Compound	Symmetry	Case	Method	Remark	Result
Y2NpO6	#136	-	r²SCAN+U	-	energy above hull 6 meV/atom; density 6.43 g/cm³
Pd2AuTe4	C2/m	-	r²SCAN+rVV10	-	mean Bader charge (Pd) -0.12 e; mean Bader charge (Au) -0.23 e; mean Bader charge (Te) 0.12 e
PdHf3S6	#148	-	DFT (r2SCAN)	-	elastic constant (C15) 6.5 GPa
ZnAl2O4 spinel	Fd-3m	-0.75% uniaxial strain along [111]	r²SCAN+D3(BJ)	-	energy relative to the unstrained cell 0.601 meV/atom; uniaxial stress, positive in tension -2.747 GPa
CaBiO3	P21/c	-	DD-RSH-CAM with spin-orbit coupling	-	calculated band gap 1.9 eV
Cu5ZnO8	#216	-	DFT (r2SCAN)	-	mean Bader charge (Cu) 1.39 e; mean Bader charge (Zn) 1.36 e; mean Bader charge (O) -1.04 e
V3GaO8	#8	-2.4% [010] uniaxial strain	DFT (r2SCAN)	-	volume 11 Å³/atom
Si(110)–ZrSi2 interface, with Y segregation	-	-	r²SCAN with HSE06 band edges	this method failed its lab check	electron barrier 0.50 eV; hole barrier 0.61 eV
Co2Ni3Pt	#166	-	DFT (r2SCAN)	-	bulk modulus 220 GPa
Sr2BiPoO6	P21/c	-	DFT (r2SCAN)	-	field gradient Vzz (Sr) -5.43 ×10²¹ V/m²; field gradient's asymmetry (Sr) 0.27; quadrupole coupling size (Sr) 40.0 MHz; highest NQR line (Sr) 6.63 MHz; field gradient Vzz (Bi) 4.15 ×10²¹ V/m²; field gradient's asymmetry (Bi) 0.82
Mg2TiO4	#91	O 1s	hybrid DFT (HSE06)	-	binding energy from the valence band top 526.21 eV
Ba2AuN2 (010)	#15	thickness t = 6.4 Å	DFT (r2SCAN)	-	work function 1.9 eV
BaBiPuO6	#163	-	DFT (r2SCAN)	-	energy above hull 86 meV/atom; cohesive energy 5.03 eV/atom; density 6.98 g/cm³; formation energy with spin-orbit coupling -2.309 eV/atom
TiSi2(010) [Fddd] contact to BeO(11-20)	-	-	r²SCAN+rVV10 with HSE06 band edges	this method failed a lab check: a barrier's change between two metals on one substrate	electron barrier 4.68 eV; hole barrier 4.91 eV
InGa7Sb8	F-43m	-	r²SCAN+rVV10	-	mean phonon frequency 143 cm-1; Debye temperature of the mean phonon frequency 274 K; widest phonon gap 8 cm-1; zero point energy 26.6 meV/atom; isochoric specific heat at 298 K 0.241 J/(g K)
YOF	R-3m	Au migration by the interstitial mechanism, rhombohedral, charge +1	hybrid DFT (HSE06)	-	migration barrier (within the (0 0 1) plane) 1.73 eV
FrEuCl3	P4/mbm	-	r²SCAN+rVV10	-	magnetisation 0.47 T
Fe2RuAl3	#123	-	hybrid DFT (HSE06)	doubtful: it relaxed to a cell whose proportions differ from the given one's by over 8%	energy of formation -0.4 eV/atom
PbSi5	#42	2 GPa	DFT (r2SCAN)	-	density of states within about 0.4 eV of the Fermi level 0.089 states/eV per atom
LiRhO2	#141	-	DFT (r2SCAN)	-	density 6.19 g/cm³; energy above competing phases 106 meV/atom; cohesive energy 4.49 eV/atom; states at Fermi level 0.20 per eV per atom
Ti4C2O	#12	-	DFT (r2SCAN)	-	mean Bader basin volume (Ti) 10.8 Å³; mean Bader basin volume (C) 12.7 Å³; mean Bader basin volume (O) 10.9 Å³
SnGe4O9	#5	-	DFT (r2SCAN)	signs depend on the cell's orientation	second-harmonic coefficient (d16) 1.01 pm/V; second-harmonic coefficient (d22) 0.87 pm/V; second-harmonic coefficient (d14) 0.14 pm/V; second-harmonic coefficient (d23) -0.05 pm/V
InP(100)/PbS(100) interface	-	-	r²SCAN+rVV10 with HSE06 band edges	-	valence offset (film less substrate) -0.237 eV
C4H6O3	#14	-	r²SCAN+rVV10	-	hole mass (along [101]) 5.0 m_e; hole mass (along b) 12 m_e; hole mass (at 15° from [10−1]) 23 m_e
Hf2O	Pnnm	-	DFT (r2SCAN)	-	bulk modulus 183 GPa
CsPt2B2	#12	-	DFT (r2SCAN)	-	reflectance (450 nm) 25 %; reflectance (550 nm) 20 %; reflectance (633 nm) 17 %; reflectance (650 nm) 17 %
Ca3Au2Bi	P-3m1	-	DFT (r2SCAN)	-	reflectance (450 nm) 52 %; reflectance (550 nm) 49 %; reflectance (633 nm) 58 %; reflectance (650 nm) 58 %
LaRh2Si	#63	-	DFT (r2SCAN)	-	bulk modulus 139 GPa
HgCdO2	#166	cadmium-on-mercury antisite, host decomposition products as atomic reservoirs	r²SCAN with HSE06 band edges	-	formation energy with Fermi level at valence band top (charge 0) 1.10 eV
Na2SrPuS4	#10	-	r²SCAN shifted to the HSE06 gap	-	refractive index at long wavelengths 2.29; electronic permittivity 5.23; refractive index at 589 nm 2.64; birefringence at long wavelengths 0.247; birefringence at 589 nm 0.502; onset of direct absorption at 1 per μm 1.84 eV
ZnVF6	#12	-	hybrid DFT (HSE06)	-	sizes of the largest moments within atomic spheres (V) 0.78 μB
Ag3O	#162	-	r²SCAN, for the best-conducting or the mean polarisation	-	photon energy at which transitions between bands give an ε2 of 1 for the best-conducting or the mean polarisation 0.34 eV